DFT results

## Sc2TeO6 (space group P42/mnm), N on O's site, site 8j at 0.31 0.31 0.35
r²SCAN with HSE06 band edges results
zero-phonon transition energy for electron capture by the q = 0 defect: 2.18 eV
reorganisation energy λ for electron capture by a centre of charge 0: 1.03 eV
mean phonon energy E_ph for capture of an electron by the 0 charge state: 63 meV
Huang–Rhys factor (lower bound) for electron capture in the 0 charge state: 16.4
classical barrier for nonradiative electron capture in the 0 charge state: 0.33 eV
free-to-bound emission peak (radiative electron capture, initial q = 0): 1.16 eV

## 2H-CuScO2 (space group P63/mmc), Co on Sc's site
r²SCAN with HSE06 band edges results
ZPL (h⁺ capture at q = -2): 3.43 eV
relaxation energy for hole capture in charge state -2: 0.43 eV
average phonon energy for hole capture in charge state -2: 56 meV
lower-bound estimate of the Huang–Rhys parameter S for hole trapping in charge state -2: 7.6
classical barrier for nonradiative hole capture in charge state -2: 5.29 eV
peak emission energy E_em for hole capture at charge -2 (if radiative): 3.00 eV

## YCuSe2 (space group #10), substitutional Zr impurity at the Y site, Wyckoff position 1f (0, 0.5, 0.5)
r²SCAN with HSE06 band edges results
ZPL (h⁺ capture at q = 0): 1.45 eV
relaxation energy for hole capture in charge state 0: 0.18 eV
average phonon energy for hole capture in charge state 0: 21 meV
lower-bound estimate of the Huang–Rhys parameter S for hole trapping in charge state 0: 8.4
classical barrier for nonradiative hole capture in charge state 0: 2.31 eV
peak emission energy E_em for hole capture at charge 0 (if radiative): 1.28 eV

## Rb2SrThS4 (space group #10), Sr-on-Th antisite defect
r²SCAN+rVV10 with HSE06 band edges results
remark: further charges may be stable
zero-phonon transition energy for electron capture by the q = -1 defect: 1.94 eV

## MgZnSe2 (space group #115), Mg-site vacancy
r²SCAN+rVV10 with HSE06 band edges results
remark: further charges may be stable
zero-phonon transition energy for electron capture by the q = -1 defect: 1.42 eV
reorganisation energy λ for electron capture by a centre of charge -1: 0.49 eV
mean phonon energy E_ph for capture of an electron by the -1 charge state: 22 meV
Huang–Rhys factor (lower bound) for electron capture in the -1 charge state: 22.3
classical barrier for nonradiative electron capture in the -1 charge state: 0.45 eV
free-to-bound emission peak (radiative electron capture, initial q = -1): 0.93 eV

## Sm2Ti2O5S2 (space group I4/mmm), N on S's site
r²SCAN with HSE06 band edges results
remark: further charges may be stable
zero-phonon transition energy for electron capture by the q = 0 defect: 1.73 eV
reorganisation energy λ for electron capture by a centre of charge 0: 0.84 eV
mean phonon energy E_ph for capture of an electron by the 0 charge state: 54 meV
Huang–Rhys factor (lower bound) for electron capture in the 0 charge state: 15.6
free-to-bound emission peak (radiative electron capture, initial q = 0): 0.89 eV

## Mg2SiSe4 (space group #62), substitutional P impurity at the Si site
r²SCAN with HSE06 band edges results
remark: further charges may be stable
ZPL (h⁺ capture at q = -1): 1.69 eV
relaxation energy for hole capture in charge state -1: 0.89 eV
average phonon energy for hole capture in charge state -1: 16 meV
lower-bound estimate of the Huang–Rhys parameter S for hole trapping in charge state -1: 54.2
classical barrier for nonradiative hole capture in charge state -1: 0.18 eV
peak emission energy E_em for hole capture at charge -1 (if radiative): 0.80 eV

## CsSmSiS4 (space group #19), Sm-on-Cs antisite defect
r²SCAN+rVV10 with HSE06 band edges results
remark: further charges may be stable
ZPL (h⁺ capture at q = +1): 2.42 eV
relaxation energy for hole capture in charge state +1: 0.72 eV
average phonon energy for hole capture in charge state +1: 27 meV
classical barrier for nonradiative hole capture in charge state +1: 1.01 eV
peak emission energy E_em for hole capture at charge +1 (if radiative): 1.70 eV
photoluminescence linewidth at 300 K for recombination of a valence-band hole with the defect in charge state +1: 0.47 eV

## Sr2ZnN2 (space group #139), substitutional Eu impurity at the Sr site
r²SCAN with HSE06 band edges results
remark: further charges may be stable
ZPL (h⁺ capture at q = 0): 1.04 eV
relaxation energy for hole capture in charge state 0: 0.29 eV
average phonon energy for hole capture in charge state 0: 43 meV
lower-bound estimate of the Huang–Rhys parameter S for hole trapping in charge state 0: 6.8
classical barrier for nonradiative hole capture in charge state 0: 0.49 eV
peak emission energy E_em for hole capture at charge 0 (if radiative): 0.75 eV

## Al4TiO8 (space group C2/m), Ga on Ti's site
r²SCAN with HSE06 band edges results
remark: further charges may be stable
zero-phonon transition energy for electron capture by the q = 0 defect: 2.57 eV
reorganisation energy λ for electron capture by a centre of charge 0: 1.32 eV
mean phonon energy E_ph for capture of an electron by the 0 charge state: 70 meV
Huang–Rhys factor (lower bound) for electron capture in the 0 charge state: 18.8
classical barrier for nonradiative electron capture in the 0 charge state: 0.30 eV
free-to-bound emission peak (radiative electron capture, initial q = 0): 1.26 eV

## Cd3BeTe4 (space group #215), Cd self-interstitial
r²SCAN+rVV10 with HSE06 band edges results
zero-phonon transition energy for electron capture by the q = +1 defect: 1.06 eV
reorganisation energy λ for electron capture by a centre of charge +1: 0.36 eV
mean phonon energy E_ph for capture of an electron by the +1 charge state: 21 meV
Huang–Rhys factor (lower bound) for electron capture in the +1 charge state: 16.8
classical barrier for nonradiative electron capture in the +1 charge state: 0.35 eV
free-to-bound emission peak (radiative electron capture, initial q = +1): 0.71 eV

## Te2SeO7 (space group #31), substitutional C impurity at the O site, Wyckoff position 2a (0, 0.66, 0.56)
r²SCAN+rVV10 with HSE06 band edges results
zero-phonon transition energy for electron capture by the q = +2 defect: 2.54 eV
reorganisation energy λ for electron capture by a centre of charge +2: 1.25 eV
mean phonon energy E_ph for capture of an electron by the +2 charge state: 61 meV
Huang–Rhys factor (lower bound) for electron capture in the +2 charge state: 20.6
classical barrier for nonradiative electron capture in the +2 charge state: 0.34 eV
free-to-bound emission peak (radiative electron capture, initial q = +2): 1.30 eV